C₇H₉LiO₉S (P1̄, triclinic) was studied in r²SCAN+rVV10, where its number of electrons in occupied 3p states per S atom equals 1.3 and its S 3p-band center vs. VBM (occupied states) equals -7.72 eV.
Within r²SCAN, CaCrOTe₂ (C2/m, monoclinic) is found to have a N(EF) including spin-orbit coupling of 0.32 per eV per atom.
A (001) slab of BaMg₄Si₃ (P4/mmm, tetragonal) (terminated by half a layer of Ba, with Si beneath) was studied in r²SCAN, where its out-of-plane displacement of outer barium atoms (positive away from the slab centre) equals 0.02 Å.
Ba3Fe3NbSi2O14 (P321) was studied in r²SCAN+U, where its enthalpy of formation equals -2.79 eV atom⁻¹.
Within r²SCAN, Ba₂Mg₃Pt₂ (C2/m, monoclinic) is found to have an absorptive part of the interband relative permittivity at 3 eV of 8.1 and an absorptive part of the interband relative permittivity at 5 eV of 4.1.
Within r²SCAN+rVV10 with HSE06 band edges, Pbam PbZrO3(001) on I-42d AgAlS2(101) is found to have a valence band offset of PbZrO₃ with respect to AgAlS₂ of -1.05 eV and a conduction band offset of PbZrO₃ with respect to AgAlS₂ of -0.71 eV.
Cs₃Ga₇Si₆Sb₄ (F4̄3m, cubic) was studied in HSE06, where its calculated bandgap equals 0.80 eV.
Within r²SCAN+rVV10, C₁₃H₁₅CdI₂N₅ (P1̄, triclinic) is found to have a number of electrons in occupied 4d states per Cd atom of 10, a Cd 4d-band center vs. VBM (occupied states) of -7.35 eV, a number of electrons in occupied 2p states per C atom of 2.8, a C 2p-band center vs. VBM (occupied states) of -5.21 eV, a number of electrons in occupied 2p states per N atom of 3.2 and a N 2p-band center vs. VBM (occupied states) of -5.31 eV.
Within r²SCAN+rVV10, KAgSe (P4/nmm) is found to have a bulk modulus of 34 GPa.
CdPt₃O₆ (Cmmm, orthorhombic) was studied in PBEsol, where its V/N equals 11.7 Å^3/atom.
Within r²SCAN+rVV10, TiS₃ (Cmcm, orthorhombic) is found to have a pressure coefficient dω/dp of the highest optical phonon of -0.6 cm-1/GPa, a Grüneisen parameter of the highest-frequency mode of -0.04, a minimum mode Grüneisen parameter for frequencies at or above 50 cm-1 of -0.13 and a bulk modulus B of 37 GPa.
Within r²SCAN, Na₄DyPu₃S₈ (R3̄m, rhombohedral) is found to have an effective mass of electrons in the (001) plane of 5.8 m_0.